DFT results

| compound | symmetry | case | theory | remark | result | experimental value |
|---|---|---|---|---|---|---|
| Mo2RuCu | P4mm | on the lattice of Ti2RuCu | r²SCAN+D3(BJ) | - | calculated bandgap energy 0.00 eV | - |
| wurtzite zinc oxide | - | - | DFT-PBEsol | - | formation energy -1.49 eV per atom | formation enthalpy = -350.5 kJ/mol (wurtzite, 298.15 K) |
| tetragonal Cs₂K₈U₅O₂₀ | I4/mmm, tetragonal | - | r²SCAN+rVV10 | - | formation energy -2.87 eV per atom | - |
| BaPdBi | Pnma | - | DFT-r2SCAN | - | formation energy -0.81 eV per atom | - |
| orthorhombic BaMg₄Pt | Cmcm, orthorhombic | - | r²SCAN+rVV10 | - | V/N 25.9 A^3/atom | - |
| triclinic niobium oxide dibromide | P1̄, triclinic | gap: HSE06, wavelength: 473, thickness: 500 | r²SCAN+D4 with independent particles and HSE06's gap, where absorption reaches 1 per μm | by direct transitions alone, 0.31 eV above the indirect gap | photon energy at α = 1 × 10⁴ cm⁻¹ 2.07 eV | - |
| cubic Zr₆Pt₁₆Si₇ | Fm3̄m, cubic | compare: mixture | PBEsol against the same mixture | - | PBEsol decomposition energy ΔE_decomp (compound minus competing-phase mixture) 38 meV atom⁻¹ | - |
| CrB-type calcium monosilicide | - | +1.6% (001) biaxial strain, out-of-plane dimension fixed | PET-OMAD-S (machine-learned potential) | - | strain energy 4.553 meV atom⁻¹; average in-plane normal stress (+ tensile, − compressive) 1.882 GPa | - |
| monoclinic Li₂BaSi₆O₁₄ | P2, monoclinic | - | DFT-r2SCAN | - | net spin moment 0.00 Bohr magnetons per atom | - |
| tetragonal SnPbO₂ | P4/nmm, tetragonal | ultrathin sheet, 4-layer stack | rev-vdW-DF2 | - | energy of cleavage 0.40 J m-2 | - |
| rhombohedral lanthanum ferrite | - | element: Fe | r²SCAN, contact part | - | Fe contact hyperfine field Bc 32.9 T | - |
| orthorhombic lithium manganese oxide | Imma, orthorhombic | start: r²SCAN | spin-polarised G₀W₀@r²SCAN (with PBEsol+U's spin-orbit coupling added) | - | conduction band edge spin splitting (r2SCAN+G0W0 with SOC) 0.26 eV; spin-orbit-corrected offset of the lowest empty d level above EC in single-shot GW starting from r2SCAN 0.00 eV | - |